First-principles data

r2SCAN predicts that Ga2ZnSe3S (P1) has a Cv (T = 50 K) of 52.5 J/(mol K), a Cv (T = 100 K) of 106.4 J/(mol K), a Cv (T = 200 K) of 149.8 J/(mol K), a Cv (T = 298 K) of 162.4 J/(mol K), a Cv (T = 600 K) of 171.5 J/(mol K) and a Cv (T = 1000 K) of 173.6 J/(mol K).